trigonal ClHfK2Te2 [P-3m1]
functional: r²SCAN+rVV10
min. plasma freq. over all directions: 0.14 eV
maximum plasma frequency over all directions: 3.29 eV
ω_p (E ∥ a): 3.29 eV
plasma frequency along the b axis: 3.29 eV
ħω_p,c: 0.14 eV
square root of the Fermi-surface average of v_F²: 4.95 10⁵ m/s